When monoclinic La₂Mg₃Zn₂ (C2/m) is calculated with DFT-r2SCAN, the energy above the ground-state hull is 53 meV/atom, the cohesive energy of the solid is 2.49 eV atom⁻¹, the N(E_F) is 0.57 per eV per atom, the band-structure Sommerfeld coefficient γ_band is 9.31 mJ/(mol K²) and the mass per unit volume is 4.50 g/cm3.
We ran r2SCAN+U on cubic CuRh₂O₄ and found that its energy above the ground-state hull is 36 meV/atom, its N(E_F) is 0.72 per eV per atom, its band-structure Sommerfeld coefficient γ_band is 11.90 mJ/(mol K²) and its mass per unit volume is 7.13 g/cm3.
We ran DFT-r2SCAN on orthorhombic SbP₂O₆ (Cmcm) and found that its energy above the ground-state hull is 95 meV/atom, its cohesive energy of the solid is 4.87 eV atom⁻¹, its N(E_F) is 0.05 per eV per atom, its band-structure Sommerfeld coefficient γ_band is 1.08 mJ/(mol K²), its mass per unit volume is 3.72 g/cm3 and its formation enthalpy with spin-orbit coupling is -1.938 eV atom⁻¹.
When orthorhombic RhCuGa₆ (Cmmm) is calculated with DFT-r2SCAN, the energy above the ground-state hull is 67 meV/atom, the cohesive energy of the solid is 3.50 eV atom⁻¹, the N(E_F) is 0.39 per eV per atom, the band-structure Sommerfeld coefficient γ_band is 7.28 mJ/(mol K²) and the mass per unit volume is 7.16 g/cm3.
We ran DFT-r2SCAN on tetragonal Hf₂AuIn (P4/mmm) and found that its energy above the ground-state hull is 69 meV/atom, its cohesive energy of the solid is 5.00 eV atom⁻¹, its N(E_F) is 0.65 per eV per atom, its band-structure Sommerfeld coefficient γ_band is 6.16 mJ/(mol K²), its mass per unit volume is 13.76 g/cm3 and its formation enthalpy with spin-orbit coupling is -0.379 eV atom⁻¹.
We ran DFT-r2SCAN on tetragonal TaNb₁₄Fe (P4/mmm) and found that its energy above the ground-state hull is 31 meV/atom, its cohesive energy of the solid is 6.40 eV atom⁻¹, its N(E_F) is 1.17 per eV per atom, its band-structure Sommerfeld coefficient γ_band is 44.0 mJ/(mol K²), its mass per unit volume is 9.06 g/cm3 and its formation enthalpy with spin-orbit coupling is 0.019 eV atom⁻¹.
As measured, Ni3B (Pnma) has a Sommerfeld coefficient of 11.2 mJ/(mol K²) (single crystal) and a density of 8.17 g/cm³ (298 K). When orthorhombic Ni₃B (Cmcm) is calculated with DFT-r2SCAN, the energy above the ground-state hull is 32 meV/atom, the cohesive energy of the solid is 5.25 eV atom⁻¹, the N(E_F) is 0.62 per eV per atom, the band-structure Sommerfeld coefficient γ_band is 5.80 mJ/(mol K²) and the mass per unit volume is 8.49 g/cm3.
When orthorhombic Pt₂InSn (Pmmn) is calculated with DFT-r2SCAN, the energy above the ground-state hull is 0.0 meV/atom, the cohesive energy of the solid is 4.88 eV atom⁻¹, the N(E_F) is 0.34 per eV per atom, the band-structure Sommerfeld coefficient γ_band is 3.20 mJ/(mol K²), the mass per unit volume is 12.76 g/cm3 and the formation enthalpy with spin-orbit coupling is -0.591 eV atom⁻¹.
When monoclinic Ba₈Au₂In (C2/m) is calculated with DFT-r2SCAN, the energy above the ground-state hull is 82 meV/atom, the cohesive energy of the solid is 2.68 eV atom⁻¹, the N(E_F) is 0.86 per eV per atom, the band-structure Sommerfeld coefficient γ_band is 22.4 mJ/(mol K²), the mass per unit volume is 5.38 g/cm3 and the formation enthalpy with spin-orbit coupling is -0.364 eV atom⁻¹.
We ran DFT-r2SCAN on tetragonal Sc₅Co₄Pd (P4/mmm) and found that its energy above the ground-state hull is 4 meV/atom, its cohesive energy of the solid is 4.75 eV atom⁻¹, its N(E_F) is 0.36 per eV per atom, its band-structure Sommerfeld coefficient γ_band is 8.4 mJ/(mol K²) and its mass per unit volume is 5.88 g/cm3.
We ran DFT-r2SCAN on Pt3Au2In8 (Cmmm) and found that its energy above the ground-state hull is 84 meV/atom, its cohesive energy of the solid is 3.74 eV atom⁻¹, its N(E_F) is 0.32 per eV per atom, its band-structure Sommerfeld coefficient γ_band is 9.9 mJ/(mol K²), its mass per unit volume is 11.33 g/cm3 and its formation enthalpy with spin-orbit coupling is -0.411 eV atom⁻¹.
When tetragonal Sc₆Ga₂C (P4/mmm) is calculated with DFT-r2SCAN, the energy above the ground-state hull is 35 meV/atom, the cohesive energy of the solid is 4.75 eV atom⁻¹, the N(E_F) is 0.55 per eV per atom, the band-structure Sommerfeld coefficient γ_band is 11.61 mJ/(mol K²) and the mass per unit volume is 4.01 g/cm3.
As measured, CuAl (C2/m) has a density of 5.31 g/cm³ (η). We ran DFT-r2SCAN on η2-CuAl and found that its energy above the ground-state hull is 0.0 meV/atom, its cohesive energy of the solid is 3.98 eV atom⁻¹, its N(E_F) is 0.19 per eV per atom, its band-structure Sommerfeld coefficient γ_band is 0.92 mJ/(mol K²) and its mass per unit volume is 5.49 g/cm3.
We ran DFT-r2SCAN on orthorhombic Pt₂GaGe (Pmmn) and found that its energy above the ground-state hull is 33 meV/atom, its cohesive energy of the solid is 5.10 eV atom⁻¹, its N(E_F) is 0.33 per eV per atom, its band-structure Sommerfeld coefficient γ_band is 3.08 mJ/(mol K²), its mass per unit volume is 13 g/cm3 and its formation enthalpy with spin-orbit coupling is -0.549 eV atom⁻¹.
We ran DFT-r2SCAN on tetragonal Ac₂Au₃Al₄Ge (P-4m2) and found that its energy above the ground-state hull is 0.0 meV/atom, its cohesive energy of the solid is 4.31 eV atom⁻¹, its N(E_F) is 0.36 per eV per atom, its band-structure Sommerfeld coefficient γ_band is 8.5 mJ/(mol K²), its mass per unit volume is 9.38 g/cm3 and its formation enthalpy with spin-orbit coupling is -0.780 eV atom⁻¹.
When hexagonal Ca₃PtSn₅ (P-62m) is calculated with DFT-r2SCAN, the energy above the ground-state hull is 46 meV/atom, the cohesive energy of the solid is 3.79 eV atom⁻¹, the N(E_F) is 0.37 per eV per atom, the band-structure Sommerfeld coefficient γ_band is 7.92 mJ/(mol K²), the mass per unit volume is 6.42 g/cm3 and the formation enthalpy with spin-orbit coupling is -0.644 eV atom⁻¹.
We ran DFT-r2SCAN on tetragonal PtCuAuIn (I-4m2) and found that its energy above the ground-state hull is 84 meV/atom, its cohesive energy of the solid is 4.11 eV atom⁻¹, its N(E_F) is 0.28 per eV per atom, its band-structure Sommerfeld coefficient γ_band is 2.64 mJ/(mol K²), its mass per unit volume is 14.75 g/cm3 and its formation enthalpy with spin-orbit coupling is -0.247 eV atom⁻¹.
When hexagonal FeNb₃Te₆ (P6₃22) is calculated with r2SCAN+rVV10, the energy above the ground-state hull is 41 meV/atom, the cohesive energy of the solid is 4.48 eV atom⁻¹, the N(E_F) is 0.45 per eV per atom, the band-structure Sommerfeld coefficient γ_band is 10.6 mJ/(mol K²), the mass per unit volume is 7.44 g/cm3 and the formation enthalpy with spin-orbit coupling is -0.445 eV atom⁻¹.
When UPd2P2 (P-3m1) is calculated with DFT-r2SCAN, the energy above the ground-state hull is 0.0 meV/atom, the cohesive energy of the solid is 4.98 eV atom⁻¹, the N(E_F) is 0.60 per eV per atom, the band-structure Sommerfeld coefficient γ_band is 7.10 mJ/(mol K²), the mass per unit volume is 9.55 g/cm3 and the formation enthalpy with spin-orbit coupling is -0.891 eV atom⁻¹.
We ran DFT-r2SCAN on BaCu3Ga (Imma) and found that its energy above the ground-state hull is 67 meV/atom, its cohesive energy of the solid is 3.45 eV atom⁻¹, its N(E_F) is 0.38 per eV per atom, its band-structure Sommerfeld coefficient γ_band is 4.50 mJ/(mol K²) and its mass per unit volume is 6.55 g/cm3.
When tetragonal ZrMnNi₆ (P4/mmm) is calculated with DFT-r2SCAN, the energy above the ground-state hull is 46 meV/atom, the cohesive energy of the solid is 4.88 eV atom⁻¹, the N(E_F) is 0.54 per eV per atom, the band-structure Sommerfeld coefficient γ_band is 10.08 mJ/(mol K²) and the mass per unit volume is 8.57 g/cm3.
We ran DFT-r2SCAN on monoclinic PdGaSn₃ (C2/m) and found that its energy above the ground-state hull is 158 meV/atom, its cohesive energy of the solid is 3.45 eV atom⁻¹, its N(E_F) is 0.31 per eV per atom, its band-structure Sommerfeld coefficient γ_band is 3.65 mJ/(mol K²), its mass per unit volume is 7.63 g/cm3 and its formation enthalpy with spin-orbit coupling is -0.100 eV atom⁻¹.
When monoclinic Y₆GeBi₂Te₃ (C2/m) is calculated with r2SCAN+rVV10, the energy above the ground-state hull is 13 meV/atom, the cohesive energy of the solid is 4.96 eV atom⁻¹, the N(E_F) is 0.33 per eV per atom, the band-structure Sommerfeld coefficient γ_band is 9.5 mJ/(mol K²), the mass per unit volume is 6.66 g/cm3 and the formation enthalpy with spin-orbit coupling is -1.392 eV atom⁻¹.
When Ru3AuAl4 (Pmmm) is calculated with DFT-r2SCAN, the energy above the ground-state hull is 0.0 meV/atom, the cohesive energy of the solid is 5.31 eV atom⁻¹, the N(E_F) is 0.19 per eV per atom, the band-structure Sommerfeld coefficient γ_band is 3.52 mJ/(mol K²), the mass per unit volume is 9.19 g/cm3 and the formation enthalpy with spin-orbit coupling is -0.731 eV atom⁻¹.